DFT results

- Be on ZnO(000-1): r2SCAN meta-GGA interface energy -4.09 J/m²
- Ni3Al on AlN(000-1): r2SCAN meta-GGA interface energy 2.19 J/m²
- Ta on CdTe(001): r2SCAN meta-GGA interface energy 0.688 J/m²
- Ge(111) contacted by ZrGe: r2SCAN meta-GGA interface energy 0.60 J/m²
- Si(001) contacted by TiAl$_2$: r2SCAN meta-GGA interface energy 0.93 J/m²
- BeTe(001) contacted by NiGe: r2SCAN meta-GGA interface energy 1.20 J/m²
- InAs(001) contacted by Zr$_5$Si$_3$: r2SCAN meta-GGA interface energy -0.144 J/m²
- GaN(0001) contacted by WB$_2$: r2SCAN meta-GGA interface energy 1.26 J/m²
- NbRh on 6H-SiC(000-1): r2SCAN meta-GGA interface energy 0.89 J/m²
- WP2 on c-BN(001): r2SCAN meta-GGA interface energy 4.75 J/m²
- ZnTe(001) contacted by Ru$_2$B$_3$: r2SCAN meta-GGA interface energy 1.34 J/m²
- SiGe(001) contacted by FeB$_4$: r2SCAN meta-GGA interface energy 1.63 J/m²
- Si(110) contacted by Hf$_5$Si$_3$, with Sr segregation: r2SCAN meta-GGA interface energy 0.97 J/m²
- GaP(001) contacted by NiSb: r2SCAN meta-GGA interface energy 1.01 J/m²
- InAlP$_2$(001) contacted by TiB$_2$: r2SCAN meta-GGA interface energy 1.82 J/m²
- MgAu on 3C-SiC(001): r2SCAN meta-GGA interface energy 1.71 J/m²
- H-terminated diamond(001) contacted by Ti$_2$Pd: r2SCAN meta-GGA interface energy 1.55 J/m²
- PtGe on ZnTe(001): r2SCAN meta-GGA interface energy 0.92 J/m²
- Si(111) contacted by TaSi$_2$, with Pd segregation: r2SCAN meta-GGA interface energy 1.40 J/m²
- BP(001) contacted by MoB: r2SCAN meta-GGA interface energy 0.98 J/m²
- O-terminated diamond(110) contacted by W$_2$B: r2SCAN meta-GGA interface energy -0.19 J/m²
- InGaP$_2$(001) contacted by ScNi: r2SCAN meta-GGA interface energy -1.20 J/m²